DFT results

## Bi2MnO3F3 (Pc)
r2SCAN+rVV10 results
unit cell volume (18 atoms): 239.6 Å³

## InGaAlAs$_{3}$ (P3m1)
MACE-MPA-0+D3(BJ) (machine-learned potential) results
unit cell volume: 147.6 Å³
number of formula units Z: 1
volume per atom: 24.60 Å³

## Ni$_{15}$Ti$_{4}$O$_{24}$ (P$\bar{3}$m1)
r2SCAN+U results
unit cell volume: 433.9 Å³
number of atoms in the cell: 43

## TiTa$_{2}$Ru (Immm)
DFT (r2SCAN) results
unit cell volume: 130.7 Å³
number of atoms in the cell: 8
volume per atom: 16.34 Å³

## SrHf$_{3}$O$_{6}$ (P4/mmm)
MACE-MPA-0 (machine-learned potential) results
unit cell volume: 139.4 Å³
number of atoms in the cell: 10

## In$_{2}$Ti$_{6}$Si$_{2}$O(PO$_{4}$)$_{12}$ (R$\bar{3}$)
DFT (r2SCAN) results
unit cell volume (hexagonal axes, 213 atoms): 2801 Å³
volume per atom: 13.15 Å³

## FePtGa$_{2}$ (P4/mmm)
DFT-PBEsol results
unit cell volume: 52.61 Å³
number of formula units Z: 1

## C$_{2}$H$_{2}$Cl$_{4}$ (P2$_{1}$/c)
rVV10 results
unit cell volume (Z = 2): 270.4 Å³

## Sr$_{6}$ZnFe$_{2}$WO$_{14}$ (C2)
r2SCAN+U results
unit cell volume: 622.1 Å³
number of atoms in the cell: 48
volume per atom: 12.96 Å³

## CMgMnNi₂ (P4/mmm, tetragonal)
DFT (r2SCAN) results
remark: not the ground state; doubtful
unit cell volume (Z = 1): 58.04 Å³

## SrZrN$_{2}$ (P4/nmm)
DFT (r2SCAN) results
unit cell volume (8 atoms): 136.2 Å³

## V6MnAl (Amm2)
DFT (r2SCAN) results
unit cell volume: 211.4 Å³
number of atoms in the cell: 16

## ZrPtCuAl (F$\bar{4}$3m)
DFT (r2SCAN) results
unit cell volume (Z = 4): 254.2 Å³
volume per atom: 15.89 Å³

## NaRhPtZn3 (P6/mmm)
DFT (r2SCAN) results
unit cell volume: 202.2 Å³
number of formula units Z: 2
volume per atom: 16.85 Å³

## ReP$_{2}$O$_{7}$ (P$\bar{1}$)
DFT (r2SCAN) results
unit cell volume: 265.8 Å³
number of formula units Z: 2

## CrVO4-type InPO4 (Cmcm)
HSEsol results
unit cell volume: 286.3 Å³
number of formula units Z: 4

## ordered ZnSe$_{0.25}$S$_{0.75}$ (I$\bar{4}$2m)
r2SCAN+rVV10 results
unit cell volume (16 atoms): 321.1 Å³

## YbPdAuSi2 (I-4m2)
DFT (r2SCAN) results
unit cell volume: 176.5 Å³
number of atoms in the cell: 10

## Sn$_{3}$SiO$_{8}$ (C2/m)
PET-OMat-S (machine-learned potential) results
unit cell volume: 272.2 Å³
number of formula units Z: 2

## Sc2GeSe (R-3m)
hybrid DFT (HSE06) results
unit cell volume (hexagonal axes): 250.3 Å³
number of formula units Z: 3

## 2H-AlN
RPBE results
unit cell volume (4 atoms): 43.13 Å³

## Ti$_{6}$AsPO (Cm)
DFT-PBEsol results
unit cell volume (18 atoms): 248.9 Å³
volume per atom: 13.83 Å³

## BaSnGe$_{3}$O$_{9}$ (P$\bar{6}$c2)
r2SCAN+rVV10 results
unit cell volume: 423.9 Å³
number of atoms in the cell: 28

## K$_{2}$CrO$_{2}$ (P$\bar{3}$m1)
DFT (r2SCAN) results
unit cell volume: 94.50 Å³
number of formula units Z: 1